rhombohedral MgAl<sub>2</sub>(CN<sub>2</sub>)<sub>4</sub> in R-3m, #166
functional: r²SCAN+rVV10
density: 2.32 g/cm³
energy above competing phases: 155 meV/atom
cohesive energy: 5.75 eV/atom

NaFeO3 in R-3
functional: HSE06 hybrid DFT
density: 3.831 g/cm³
mean distance to the nearest neighbour: 1.913 Å
lattice constant a: 4.931 Å
lattice constant c: 15.66 Å
mean distance from the Na site to its 6 nearest neighbours: 2.380 Å

Si<sub>0.66</sub>Ba<sub>0.34</sub>O<sub>1.66</sub> glass
functional: r²SCAN+rVV10
remark: a learned potential made the glass
density: 3.67 g/cm³

TiW in Cmmm
functional: r2SCAN meta-GGA
density: 11.98 g/cm³
energy above competing phases: 62 meV/atom
cohesive energy: 6.32 eV/atom
states at Fermi level: 0.99 per eV per atom

orthorhombic Zr<sub>3</sub>WN<sub>6</sub> in Cmc2<sub>1</sub>, #36
functional: r2SCAN meta-GGA
density: 7.20 g/cm³
cohesive energy: 6.80 eV/atom

hexagonal CuBe<sub>4</sub>AlO<sub>6</sub> in P6<sub>3</sub>/mmc, #194
functional: r²SCAN+U
density: 3.94 g/cm³
energy above competing phases: 6 meV/atom

monoclinic Mg<sub>2</sub>O(CN<sub>2</sub>) in C2/m, #12
functional: r²SCAN+rVV10
density: 2.87 g/cm³
energy above competing phases: 90 meV/atom
cohesive energy: 5.41 eV/atom

tetragonal Hf<sub>3</sub>GeO<sub>8</sub> in I-42m, #121
functional: r2SCAN meta-GGA
density: 9.43 g/cm³
energy above competing phases: 12 meV/atom
cohesive energy: 7.11 eV/atom

monoclinic AuGa<sub>3</sub>(NO<sub>2</sub>)<sub>4</sub>(NO<sub>3</sub>)<sub>16</sub> in C2, #5
functional: r²SCAN+rVV10
density: 2.71 g/cm³
energy above competing phases: 4 meV/atom
cohesive energy: 3.76 eV/atom

trigonal Ti<sub>4</sub>Mn<sub>4</sub>Al in P3m1, #156
functional: r2SCAN meta-GGA
density: 5.73 g/cm³
cohesive energy: 4.10 eV/atom
states at Fermi level: 0.60 per eV per atom

trigonal SmEr<sub>9</sub>Bi<sub>2</sub>Pt<sub>2</sub>Sn<sub>7</sub>Ge<sub>3</sub>O<sub>42</sub> in P-3m1, #164
functional: r2SCAN meta-GGA
density: 8.62 g/cm³
energy above competing phases: 25 meV/atom

orthorhombic Fr<sub>2</sub>As<sub>3</sub> in Fmmm, #69
functional: HSE06 hybrid DFT
density: 5.199 g/cm³
mean distance to the nearest neighbour: 2.965 Å
lattice constant a: 9.974 Å
lattice constant b: 10.69 Å
lattice constant c: 16.07 Å
mean distance from As to its 2 nearest neighbours: 2.380 Å

rhombohedral YI<sub>3</sub> in R-3, #148, NSP calculation
functional: r²SCAN+rVV10
density: 4.62 g/cm³
cohesive energy: 3.80 eV/atom
experimental value: YI3 (R-3): cohesive energy = 3.46 eV per atom (heats of formation); YI3 (trigonal, R-3): density = 4.62 g/cm³

tetragonal AgInS<sub>2</sub> in P-4m2, #115
functional: r²SCAN+rVV10
density: 4.92 g/cm³
energy above competing phases: 10 meV/atom
cohesive energy: 3.54 eV/atom
experimental value: AgInS2 (chalcopyrite, I-42d): density = 5 g/cm³ (X-ray)

monoclinic BaMg<sub>3</sub>Zn in P2<sub>1</sub>/m, #11
functional: r2SCAN meta-GGA
remark: elastically unstable
density: 3.24 g/cm³

cubic Mo<sub>3</sub>Ge in Pm-3m, #221
functional: DFT (PBEsol)
density: 9.993 g/cm³
mean distance to the nearest neighbour: 2.767 Å
lattice constant a: 3.913 Å
mean distance from the Mo site to its 12 nearest neighbours: 2.767 Å
experimental value: Mo3Ge (cubic, Pm-3n): density = 9.7 g/cm³

Si<sub>0.69</sub>Al<sub>0.31</sub>O<sub>x</sub>N<sub>y</sub> glass (N/(N+O) = 0.4)
functional: r²SCAN+rVV10
remark: a learned potential made the glass
density: 2.88 g/cm³

triclinic Ag<sub>2</sub>Zn<sub>2</sub>Mo<sub>3</sub>O<sub>12</sub> in P1, #1
functional: r²SCAN+U
density: 5.07 g/cm³
energy above competing phases: 6 meV/atom

Rb2HgSe in Fm-3m
functional: HSE06 hybrid DFT
density: 5.134 g/cm³
mean distance to the nearest neighbour: 3.617 Å
lattice constant a: 8.353 Å
mean distance from the Rb site to its 8 nearest neighbours: 3.617 Å

tetragonal Th<sub>3</sub>PaC<sub>4</sub> in P4/mmm, #123
functional: r²SCAN+rVV10
density: 10.94 g/cm³
energy above competing phases: 14 meV/atom
cohesive energy: 7.55 eV/atom
states at Fermi level: 0.48 per eV per atom

monoclinic YMgAuO<sub>3</sub> in C2/m, #12
functional: r2SCAN meta-GGA
density: 5.95 g/cm³
energy above competing phases: 160 meV/atom
cohesive energy: 5.46 eV/atom

orthorhombic Mn<sub>3</sub>Ni<sub>2</sub>Be<sub>20</sub>Al<sub>5</sub> in Cmc2<sub>1</sub>, #36
functional: r2SCAN meta-GGA
density: 3.60 g/cm³
energy above competing phases: -17 meV/atom
cohesive energy: 4.01 eV/atom
states at Fermi level: 0.20 per eV per atom

tetragonal Nb<sub>3</sub>S<sub>2</sub> in I4/mmm, #139
functional: rev-vdW-DF2
density: 6.65 g/cm³
energy above competing phases: 72 meV/atom
states at Fermi level: 0.42 per eV per atom

triclinic ZrCO<sub>4</sub> in P-1, #2
functional: r²SCAN+rVV10
density: 3.72 g/cm³
energy above competing phases: 50 meV/atom
cohesive energy: 6.72 eV/atom